Crystal	Space group	Case	Theory	Remark	Result
PbHgSe$_2$	P$\bar{4}$m2	-	r2SCAN50	-	calculated smallest direct gap 3.099 eV
NaRbO	P4/nmm	(101) slab, Rb termination above Na	DFT (r2SCAN)	-	surface energy 0.4 J/m2
Ga$_2$Pd$_4$ScY	P$\bar{6}$m2	-	DFT (r2SCAN)	-	states at the Fermi level per eV per atom of its element (Y 4d) 0.67; states at the Fermi level per eV per atom of its element (Sc 3d) 0.77; states at the Fermi level per eV per atom of its element (Pd 4d) 0.16; states at the Fermi level per eV per atom of its element (Ga 4s) 0.043; states at the Fermi level per eV per atom of its element (Ga 4p) 0.76
amorphous Ga2O3	-	interstitial O	hybrid DFT (HSE06)	this method failed its lab check; a learned potential made the glass	standard deviation over sites of the transition level above valence band (+1/0) 0.49 eV; standard deviation over sites of the transition level above valence band (0/-1) 0.36 eV; standard deviation over sites of the transition level above valence band (-1/-2) 0.29 eV; standard deviation over sites of the transition level above valence band (0/-2) 0.32 eV; standard deviation over sites of the transition level above valence band (+1/-2) 0.29 eV
YbSiO$_4$H$_2$	P2$_1$/c	-	r2SCAN+rVV10	-	energy above hull 136 meV/atom; cohesive energy 5.26 eV/atom; density 5.18 g/cm³; formation energy with spin-orbit coupling -2.354 eV/atom
GeP$_2$	Pbam	-	r2SCAN+rVV10	-	shear modulus 20.6 GPa; Young's modulus 49.5 GPa; Poisson ratio 0.20; density 3.50 g/cm³; hydrostatic bulk modulus 20.6 GPa; universal anisotropy index 3.9
Sc$_2$Sr$_3$O$_6$	I4/mmm	-	DFT (r2SCAN)	-	bulk modulus 113 GPa
Al$_2$CTe	I$\bar{4}$2d	-	hybrid DFT (HSE06)	-	calculated least direct gap 1.40 eV
AlNiSc	P$\bar{6}$2m	-	DFT (r2SCAN)	-	shear modulus 31.8 GPa; Young's modulus 87.4 GPa; Poisson ratio 0.38; density 4.60 g/cm³; hydrostatic bulk modulus 116 GPa; universal anisotropy index 7.5
NpNiLa$_2$S$_5$	Cmc2$_1$	-	DFT (r2SCAN)	-	electrons per atom (filled shells, La 5d) 1.8; electrons per atom (filled shells, La 4f) 0.2; band centre from the Fermi level (filled shells, La 4f) -2.61 eV; electrons per atom (filled shells, Ni 3d) 8.7; band centre from the Fermi level (filled shells, Ni 3d) -1.91 eV; electrons per atom (filled shells, Np 6d) 2.1
Ag$_3$BaSb$_2$	C2/m	-	r2SCAN+rVV10	-	reflectance (450 nm) 47 %; reflectance (550 nm) 45 %; reflectance (633 nm) 42 %; reflectance (650 nm) 42 %
ZnNH$_2$F	P2$_1$2$_1$2$_1$	-	r2SCAN+rVV10	-	shear modulus 18 GPa; Young's modulus 46 GPa
L12 IrMn$_3$	-	-	DFT (r2SCAN)	-	shear modulus 94 GPa; Young's modulus 231 GPa
Ir$_2$AlO$_6$	P321	(11$\bar{2}$1) slab	RPBE	-	adsorption energy of O by RPBE 1.66 eV; adsorption energy of Cl by RPBE -0.24 eV; adsorption energy of O less that of Cl by RPBE 1.90 eV
Eu$_2$VO$_8$S	I$\bar{4}$m2	-	DFT (r2SCAN)	-	states at the Fermi level per eV per atom of its element (Eu 5d) 0.017; states at the Fermi level per eV per atom of its element (Eu 4f) 5.18; states at the Fermi level per eV per atom of its element (V 3d) 0.073; states at the Fermi level per eV per atom of its element (S 3p) 0.003; states at the Fermi level per eV per atom of its element (O 2p) 0.023
ThOTe	P4/nmm	-	hybrid DFT (HSE06)	-	electronic permittivity 7.61; refractive index 2.76; birefringence 0.390; reflectance below the gap 0.219; electronic polarisability 12.0 Å³ per formula unit